Calculated properties

Formula & Symmetry & System & Theory & Remark & Result & experiment \\
\hline
diamond-cubic germanium & - & - & vdW-DF2 & - & longitudinal speed of sound 4.39 km/s; transverse speed of sound 2.74 km/s; Debye temperature 300 K & longitudinal speed of sound = 5.18 km/s (293 K), transverse speed of sound = 3.26 km/s, Debye temperature = 374 K (diamond, 300 K) \\
Mg4Te7O & No. 146 & - & r2SCAN & - & energy of formation -0.81 eV per atom & - \\
BiCoS & P213 & - & r²SCAN+rVV10 & - & energy of formation -0.22 eV per atom & - \\
InAlIrO6 & No. 163 & - & r²SCAN shifted to the HSE06 gap & - & refractive index at 589 nm (across c) 3.98; refractive index at 589 nm (along c) 3.68 & - \\
YSc2AlC & No. 123 & (001) facet, top layer YAl, then Sc2C & r2SCAN & - & work function 3.17 eV & - \\
CaLaNiZn & No. 38 & - & r2SCAN & - & nearest neighbours (Ni–Zn) 2.57 Å; nearest neighbours (La–Ni) 2.95 Å; nearest neighbours (Ca–Zn) 3.02 Å & - \\
Sr2FePaO6 & No. 225 & - & r²SCAN+U & - & sizes of spin moments (with spin-orbit coupling, Fe) 4.00 μB & - \\
Os3Al on amorphous HfO2 & - & - & r²SCAN with HSE06 band edges & a learned potential made the glass; doubtful & hole barrier 3.829 eV & - \\
BaSrTi2N4 & No. 99 & - & r²SCAN with spin–orbit coupling & The undoped crystal's own electrons and holes change the coefficient by 10 μV/K or more up to 10¹⁸ per cm³ at 900 K, and the second set's often at heavier doping and lower temperature too. Those values hang on the gap, and on giving electrons and holes the same relaxation time. r2SCAN usually makes a gap too narrow. HSE06 gives these bands a gap of 1.83 eV & undoped Seebeck coefficient (600 K) -487 μV/K; undoped Seebeck coefficient (900 K) -279 μV/K & - \\
MgNi6ZnN2 & No. 225 & - & r2SCAN & - & states at the Fermi level per eV per atom of its element (Ni 3d) 0.64; states at the Fermi level per eV per atom of its element (Zn 3d) 0.004; states at the Fermi level per eV per atom of its element (N 2p) 0.42 & - \\
Sr4Sn3O10 & No. 139 & - & r²SCAN with spin–orbit coupling & - & valence spin splitting 0.00 meV; valence spin splitting coefficient α 0.00 eV Å; conduction spin splitting 0.00 meV; conduction spin splitting coefficient α 0.00 eV Å & - \\
La3IrPd & No. 2 & - & r2SCAN & - & volume 29.4 Å³ per atom & - \\
Hf4CoP & No. 124 & - & r2SCAN & - & bulk modulus 145 GPa & - \\
C40 NbSi2 & P6222 & - & PBE & - & lattice constant a 4.813 Å; lattice constant c 6.612 Å & a = 4.79, c = 6.583 Å (hexagonal, powder, X-ray diffraction) \\
RhTeBr & No. 156 & - & rev-vdW-DF2 & - & volume 24.9 Å³ per atom & - \\
BiU3O4 & No. 123 & - & r²SCAN+U & - & field gradient Vzz (Bi) 42.7 ×10²¹ V/m²; field gradient's asymmetry (Bi) 0.80; quadrupole coupling size (Bi) 436 MHz; highest NQR line (Bi) 68.7 MHz; field gradient Vzz (O) 0.92 ×10²¹ V/m²; field gradient's asymmetry (O) 0.45 & - \\